Simulation summary

At the r2SCAN+U level, o-LiMnO2 shows a total spin moment of 0.00 μB per formula unit.
According to DFT-HSE06, Ga10Ge2O19 (space group Cmc21, no. 36) has a magnetic moment of 0.00 μB per formula unit.
According to DFT-PBE, K2NaAlP2 (space group Ibam, no. 72) has a total magnetic moment per formula unit of 0.00 μB.
According to r2SCAN+rVV10, RbAc2AsS2 (space group P-3m1, no. 164) has a total magnetic moment per formula unit of 0.00 μB.
According to DFT-PBE, NbMnCo3Cu3 (space group P-4m2, no. 115) (remark: another spin order may be lower) has a magnetic moment of 5.05 μB/formula unit.
At the r2SCAN+rVV10 level, CdBr2 (space group Pnnm) shows a net moment of 0.00 μB per formula unit.
According to DFT-r2SCAN, TiV2C2 (space group Immm, no. 71) has a total spin moment of 0.00 μB/formula unit.
At the DFT-r2SCAN level, CuPt-type InGaP2 shows a net magnetic moment per formula unit of 0.00 μB.
At the HSEsol level, Cs2CuSbBr6 (space group Fm-3m) shows a magnetic moment per formula unit of 0.00 μB.
At the DFT-r2SCAN level, Mn6GaGe (space group I-4m2) shows a total spin moment of 0.00 μB/formula unit.
According to DFT-r2SCAN, RbAlH2 (space group Pnma, no. 62) has a total spin moment of 0.00 μB per formula unit.
At the PBE+U level, Rb2CrI6O18 (space group P-1, no. 2) (remark: another spin order may be lower) shows a magnetic moment per formula unit of 2.00 μB.
According to DFT-r2SCAN, CuTa(BO3)2 (space group R-3, no. 148) has a net magnetic moment of 0.00 μB/formula unit.
At the TASK level, HfFe5 (space group Cmmm, no. 65) (remark: another spin order may be lower) shows a total spin moment per formula unit of 11.77 μB.
According to r2SCAN+U, FeTaO4 (space group I41md, no. 109) has a magnetic moment of 0.00 μB/formula unit.
According to DFT-r2SCAN, Sr2PtH4 (space group I4/mmm, no. 139) has a net magnetic moment of 0.00 μB/formula unit.
At the DFT-r2SCAN level, CsRbPd2Cl6 (space group Fm-3m, no. 225) shows a total spin moment of 0.00 μB/formula unit.
At the DFT-r2SCAN level, Sr2LaTaO6 (space group P21/c, no. 14) shows a net moment per formula unit of 0.00 μB.
At the OFR2 level, CoRhBi2 (space group P-3m1, no. 164) shows a magnetic moment of 0.00 μB per formula unit.
According to DFT-r2SCAN, BaCu8P4 (space group I4/m) has a net magnetic moment of 0.00 μB/formula unit.
At the DFT-r2SCAN level, MgBe3O4 (space group I-42m, no. 121) shows a total spin moment of 0.00 μB per formula unit.
According to DFT-PBEsol, Cr4ZnGaC2 (space group P-6m2, no. 187) has a total magnetic moment of 0.00 μB/formula unit.
At the LDA+SOC level, NbMn3Te4 (space group P-43m, no. 215) (remark: another spin order may be lower) shows a net moment of 11.18 μB per formula unit.
According to DFT-PBEsol, MnGe4Se5 (space group I4) (remark: not the ground state) has a total spin moment per formula unit of 5.0 μB.
At the r2SCAN+rVV10 level, AgInCr2Te4 (space group I-42m) shows a total spin moment per formula unit of 8.0 μB.
At the DFT (LDA) level, CoMnP (space group P-62m) shows a total spin moment of 2.68 μB per formula unit.
According to rev-vdW-DF2, BaMnAs (space group P4/nmm, no. 129) (remark: other calculations of this phase find no net moment) has a net moment of 1.83 μB/formula unit.
According to DFT-r2SCAN, ZrFe2CP (space group Cmcm, no. 63) has a magnetic moment of 0.00 μB per formula unit.
At the r2SCAN+rVV10 level, Hg2NiPd3S6 (space group P-3m1, no. 164) shows a net moment per formula unit of 0.00 μB.
According to BLYP, Pd2CoNi (space group P3m1, no. 156) (remark: another spin order may be lower) has a total spin moment per formula unit of 3.10 μB.
According to DFT-r2SCAN, CrCo4 (space group I4/m, no. 87) (remark: doubtful) has a magnetic moment of 4.37 μB per formula unit.
At the DFT-r2SCAN level, CoNi4 (space group R-3m) shows a magnetic moment per formula unit of 4.81 μB.